Crystal, Symmetry, Theory, Remark, Magnetic moment [μB/formula unit]
WCo4Al3, I4/mmm, HSE06, another spin order may be lower, 3.11
Li2MnO2, I212121, HSE06, -, 0.00
CaNi8Zn4, No. 139, r²SCAN, -, 0.00
CoRh, No. 187, PBE, -, 2.44
tetragonal SRO, No. 140, PBEsol, -, 1.62
Rb2AgNiF6, I4/mmm, r2SCAN+U, -, 1.0
CuC2N2H10Cl4, No. 14, r2SCAN+rVV10, -, 0.00
TaNbC2, No. 160, r²SCAN, -, 0.00